Q: What does r2SCAN give for BaMgThTiO6 (space group Pc)?
A: The shear modulus G is 76 GPa and the modulus of elasticity in tension is 194 GPa.

Q: What does r2SCAN give for Ca2ZrRh3 (space group Cmmm)?
A: The second-order elastic constant C11 is 153 GPa, the second-order elastic constant C12 is 72.8 GPa, the second-order elastic constant C13 is 66.5 GPa, the second-order elastic constant C22 is 157 GPa, the second-order elastic constant C23 is 69.1 GPa and the second-order elastic constant C33 is 141 GPa.

Task: estimate the r2SCAN result for Ir4Zn2SnGe (space group P4/mmm).
Answer: Ir 5d partial density of states at the Fermi level per eV per Ir atom 0.39, Zn 3d partial density of states at the Fermi level per eV per Zn atom 0.013, Sn 5s partial density of states at the Fermi level per eV per Sn atom 0.071, Sn 5p partial density of states at the Fermi level per eV per Sn atom 0.15, Ge 4s partial density of states at the Fermi level per eV per Ge atom 0.077 and Ge 4p partial density of states at the Fermi level per eV per Ge atom 0.14

Q: What does r2SCAN+U give for FeP2O7 (space group C2/m)?
A: The cell volume per atom is 13 Å³ per atom.

Task: estimate the r2SCAN+rVV10 result for C10H6CaN4O4 (space group I4_1/amd).
Answer: shear modulus G 10.1 GPa, modulus of elasticity in tension 27.2 GPa, lateral contraction ratio ν 0.35, calculated density 1.77 g/cm3, bulk modulus 29.7 GPa and universal anisotropy factor AU 7.3

Task: estimate the r2SCAN result for the Sc2AsS (0001) surface (space group R-3m) (terminated by half a layer of S, with Sc beneath).
Answer: isotropic part of the surface stress tensor (positive for tension) -0.3 N/m

Task: estimate the r2SCAN+rVV10 result for BaLaAuTe3 (space group Pnma).
Answer: mean energy of the filled gold 5d states measured from the valence band edge -3.95 eV, Te 5s electron count per atom (filled states) 1.8, mean energy of the filled tellurium 5s states measured from the valence band edge -10.73 eV, Te 5p electron count per atom (filled states) 4.8 and mean energy of the filled tellurium 5p states measured from the valence band edge -2.23 eV

Task: estimate the r2SCAN+rVV10 result for Ag3AlSb2S6 (space group R-3).
Answer: calculated density 4.57 g/cm3, E_compound − E_competing phases 78 meV/atom and cohesive energy of the solid 3.50 eV per atom

Task: estimate the r2SCAN+rVV10 result for melt-quenched amorphous GeAsSe (atomic ratio Ge:As:Se = 38:19:43) (remark: a learned potential made the glass; this method failed its lab check; its conductivities tend to be low).
Answer: thermal conductivity at 600 K from Allen-Feldman theory 0.187 W m⁻¹ K⁻¹

Task: estimate the r2SCAN result for Ba2MgAg6Zn (space group C2/m).
Answer: abs(CQ) for Mg 9.26 MHz, highest nuclear quadrupole resonance frequency of magnesium 2.78 MHz, zz component of the Zn electric-field-gradient tensor in its principal axis system -4.46 ×10²¹ V/m², Zn-site field-gradient asymmetry parameter 0.09, abs(CQ) for Zn 13.2 MHz and highest nuclear quadrupole resonance frequency of zinc 3.94 MHz

Q: What does r2SCAN give for Zn4H2SCl4 (space group Cmc2_1)?
A: The magnetic moment per atom is 0.0 μB per atom.

Task: estimate the r2SCAN+U result for NiPO4 (space group Pna2_1).
Answer: avg. Bader vol. (Ni) 9.6 Å^3, avg. Bader vol. (P) 2.8 Å^3 and avg. Bader vol. (O) 17.6 Å^3

Task: estimate the r2SCAN result for Sc2CS (space group R-3m).
Answer: interband transition threshold 0.66 eV, αs (opaque sample) 63 %, visible transmittance T_vis at a film thickness of 10 nm 36 %, spectral width of the indefinite-permittivity range 0.00 eV and mean imaginary part of the interband dielectric function from 800 to 2500 nm 5.0

Task: estimate the r2SCAN result for Sc3Cu2Ga9 (space group Immm).
Answer: ΔHf -0.4 eV per atom

Task: estimate the HLE16 result for Cs2Na2OI2 (space group I4/mmm).
Answer: ⟨ε∞⟩ 2.576, isotropically averaged refractive index n(λ → ∞) 1.605 and refractive index difference ne − no 0.037

Q: What does a learned potential give for amorphous Si69La25Sr6 oxynitride with 34% N?
A: The mass density (ρ) is 3.883 g/cm3, the total atomic number density is 71.760 atoms/nm³ and the mean cationic coordination number is 4.953.

Task: estimate the r2SCAN with HSE06 band edges result for an As dopant on a P site in AlSiP (space group P3m1) (site 1b at 1/3 2/3 0.09, in the growth that favours it most).
Answer: formation energy E_f of the defect with charge 0 for a Fermi level at the top of the valence band 0.19 eV

Q: What does HSE06 give for Fr2FeS2 (space group Ibam)?
A: The theoretical Eg^dir is 2.43 eV and the theoretical energy gap including spin-orbit interaction is 2.30 eV.

Task: estimate the PBEsol result for VPtGa (space group F-43m).
Answer: theoretical smallest direct gap 0.338 eV

Q: What does PBEsol give for Mg3ZnGa2P2N8 (space group P1)?
A: The ⟨ε∞⟩ is 4.910 and the isotropically averaged refractive index n(λ → ∞) is 2.216.

Q: What does r2SCAN give for Ta3Mn8Zn (space group P3m1)?
A: The D(EF) with spin-orbit interaction is 0.67 per eV per atom and the atomisation energy per atom including spin-orbit effects is 4.17 eV per atom.

Task: estimate the HSE06 + spin-orbit coupling result for mobile holes (h⁺) in Hf3ZrS8 (space group R-3m).
Answer: thermopower at 600 K for a doping level of 1e+18 cm⁻³ 681 uV/K, thermopower at 600 K for a doping level of 1e+19 cm⁻³ 483 uV/K, thermopower at 600 K for a doping level of 1e+20 cm⁻³ 286 uV/K and thermopower at 600 K for a doping level of 1e+21 cm⁻³ 105 uV/K

Task: estimate the r2SCAN+rVV10 with HSE06 band edges result for a Rb vacancy in RbYS2 (space group R-3m).
Answer: (1+/0) level relative to the valence band maximum 0.34 eV, (1+/0) level's depth below the conduction band minimum 2.93 eV, (0/1−) level relative to the valence band maximum 0.41 eV and (0/1−) level's depth below the conduction band minimum 2.85 eV

Q: What does r2SCAN give for SrCaZnN2 (space group I4mm)?
A: The one-dimensional r.m.s. amplitude of vibration of strontium atoms at 0 K is 0.039 angstrom, the one-dimensional r.m.s. amplitude of vibration of calcium atoms at 0 K is 0.051 angstrom, the one-dimensional r.m.s. amplitude of vibration of zinc atoms at 0 K is 0.044 angstrom and the one-dimensional r.m.s. amplitude of vibration of nitrogen atoms at 0 K is 0.063 angstrom.

Q: What does r2SCAN give for Na2LiMnH6 (space group Fm-3m)?
A: The cell volume per atom is 9 Å³ per atom.

Q: What does r2SCAN give for ScTaP2 (space group R-3m)?
A: The DOS within ~0.2 eV of EF is 0.348 states/eV per atom and the Fermi-surface average of vF is 5.493 10⁵ m/s.

Q: What does r2SCAN give for LiPa2Pt3 (space group C2/m)?
A: The zz component of the Li electric-field-gradient tensor in its principal axis system is 0.17 ×10²¹ V/m², the abs(CQ) for Li is 0.163 MHz and the highest nuclear quadrupole resonance frequency of lithium is 0.082 MHz.

Q: What does r2SCAN give for L21 Mn2VSi?
A: The shear modulus G is 144 GPa, the modulus of elasticity in tension is 363 GPa, the lateral contraction ratio ν is 0.26, the calculated density is 7.03 g/cm3, the bulk modulus is 255 GPa and the universal anisotropy factor AU is 0.18.

Task: estimate the r2SCAN+rVV10 with HSE06 band edges result for CoAsS(010) on top of AlP(110), coincidence cell 2.
Answer: valence band discontinuity ΔEv (positive if higher in the film) 0.283 eV and conduction band discontinuity ΔEc (positive if higher in the film) -0.197 eV

Task: estimate the optB86b-vdW result for Ti2SnS5Te (space group P1).
Answer: theoretical Eg 0.0 eV

Task: estimate the r2SCAN result for Pt7Ag6 (space group R-3m).
Answer: shortest Pt–Pt bond length 2.62 angstrom, shortest Ag–Ag bond length 2.74 angstrom and shortest Pt–Ag bond length 2.85 angstrom

Q: What does r2SCAN+U and HSE06 give for CaLaCrMoO6 (space group Pc) (remark: signs depend on the cell's orientation)?
A: The piezoelectric coefficient d11 is 1.7 pC/N, the piezoelectric coefficient d12 is -1.4 pC/N, the piezoelectric coefficient d13 is -0.7 pC/N, the piezoelectric coefficient d15 is 0.3 pC/N, the piezoelectric coefficient d24 is -0.4 pC/N and the piezoelectric coefficient d26 is -0.9 pC/N.